Computed values

Pd2AuAl2 (P4/mbm)
functional: DFT-r2SCAN
EFG tensor eigenvalue V_zz for Pd: 2.23 ×10²¹ V/m²
Pd quadrupolar asymmetry parameter η_Q: 0.42
magnitude of C_Q(Pd): 35.6 MHz
highest NQR transition frequency for Pd: 10.4 MHz
EFG tensor eigenvalue V_zz for Al: 2.46 ×10²¹ V/m²
Al quadrupolar asymmetry parameter η_Q: 0.83